Y2PdAs2 (space group P63mc) / PET-OMat-S (machine-learned potential) / unit cell volume (Z = 2): 221.3 Å³
tetragonal tin monophosphide / OFR2 / unit cell volume (Z = 2): 87.84 Å³
AgCoPdSn (space group Pm) / PBEsol / unit cell volume (8 atoms): 123.3 Å³
Ca3PBr3 (space group Pm-3m) / SCAN+rVV10 / unit cell volume: 199.5 Å³ / number of atoms in the cell: 7 / volume per atom: 28.51 Å³
rock-salt ZrC (space group Fm-3m) / r²SCAN / unit cell volume: 104.6 Å³ / number of formula units Z: 4
BaCaSnBiO6 (space group F-43m) / MACE-MPA-0 (machine-learned potential) / unit cell volume (Z = 4): 617.6 Å³
TiSi3O8 (space group Pmmm) / PET-OMat-S (machine-learned potential) / unit cell volume (12 atoms): 105.0 Å³ / volume per atom: 8.749 Å³
InBN2 (space group P3m1) / PET-OMAD-S (machine-learned potential) / unit cell volume: 41.86 Å³ / number of formula units Z: 1
LaScSb4 (space group Amm2) / PET-OMat-S (machine-learned potential) / unit cell volume: 329.6 Å³ / number of atoms in the cell: 12
Mo4Al3 (space group P6/mmm) / LDA / unit cell volume (Z = 1): 100.5 Å³
titanium monohydride (space group P-42m) / r²SCAN / unit cell volume: 79.52 Å³ / number of formula units Z: 4 / volume per atom: 9.940 Å³
CdSnSe2 (space group P4mm) / rVV10 / unit cell volume: 114.2 Å³ / number of formula units Z: 1 / volume per atom: 28.56 Å³